First-principles data

LiSc$_{2}$GaH$_{2}$ [P6$_{3}$/mmc] by PBEsol → unit cell volume (Z = 2) 161.3 Å³
monoclinic ZnWO$_{4}$ by r2SCAN → unit cell volume (Z = 2) 131.5 Å³, volume per atom 10.96 Å³
TaSnSSe3 [P3m1] by r2SCAN+rVV10 → unit cell volume 138.4 Å³, number of formula units Z 1, volume per atom 23.06 Å³
ordered NaGa$_{0.5}$Al$_{0.5}$O$_{2}$ [I-4] by r2SCAN → cell volume V (16 atoms) 199.7 Å³
BaAs$_{2}$ [P2$_{1}$/m] by PET-OMat-S (machine-learned potential) → unit cell volume (Z = 2) 180.5 Å³
BaCu$_{3}$O$_{4}$ [Cmmm] by PBEsol → cell volume V (Z = 2) 235.4 Å³, volume per atom 14.72 Å³
K$_{2}$SBr$_{3}$Cl$_{3}$ [Fmm2] by PBEsol → unit cell volume (Z = 4) 981.3 Å³, volume per atom 27.26 Å³
Ag$_{2}$S [Cmcm] by OFR2 → unit cell volume (12 atoms) 235.2 Å³, volume per atom 19.60 Å³
CsTi$_{12}$B$_{6}$O$_{6}$N$_{6}$ [P-62m] by r2SCAN+rVV10 → volume of the unit cell 352.2 Å³, number of atoms in the cell 31
Cd$_{3}$In$_{2}$GeO$_{8}$ [Cm] by LDA → unit cell volume (28 atoms) 368.2 Å³
K$_{2}$H$_{2}$S [C2/c] by PBEsol → cell volume (20 atoms) 392.4 Å³
PbRaSe2 [R-3m] by PET-MAD-S 1.6 (machine-learned potential) → cell volume (hexagonal axes, 12 atoms) 417.9 Å³
alpha-Na2B4O7 [P-1] by SCAN → cell volume 575.6 Å³, number of atoms in the cell 52, volume per atom 11.07 Å³
ordered Mg$_{0.25}$Cd$_{0.75}$Te [R3m] by PET-OMAD-S (machine-learned potential) → unit cell volume (hexagonal axes) 816.6 Å³, number of atoms in the cell 24
NaInGe$_{2}$N$_{4}$ [Pc] by r2SCAN → volume of the conventional unit cell 206.2 Å³, number of atoms in the cell 16, volume per atom 12.89 Å³
MgMoCo [Pc] by r2SCAN → unit cell volume 1266 Å³, number of atoms in the cell 78, volume per atom 16.23 Å³
Sb$_{3}$AlN$_{3}$P [P3m1] by r2SCAN → volume of the unit cell 151.4 Å³, number of formula units Z 1
TiWCo$_{2}$Si$_{2}$ [I-42d] by r2SCAN → volume of the conventional unit cell 334.1 Å³, number of formula units Z 4
ZrPt$_{7}$Ge$_{2}$ [I4/mmm] by r2SCAN → unit-cell volume 329.0 Å³, number of formula units Z 2, volume per atom 16.45 Å³
In$_{5}$N$_{2}$P$_{3}$ [R3m] by MACE-MPA-0 (machine-learned potential) → unit cell volume (hexagonal axes, 30 atoms) 657.9 Å³
MgCoMnO$_{4}$ [Imma] by r2SCAN+U → cell volume 292.0 Å³, number of atoms in the cell 28, volume per atom 10.43 Å³
LaCu$_{4}$Zn$_{2}$ [Pnma] by r2SCAN+rVV10 → unit-cell volume (Z = 4) 429.2 Å³
RuIrB2 [P-6m2] by r2SCAN → unit cell volume (4 atoms) 41.44 Å³, volume per atom 10.36 Å³
TaNb3 [Fm-3m] by PET-OMat-S (machine-learned potential) → unit cell volume (16 atoms) 292.6 Å³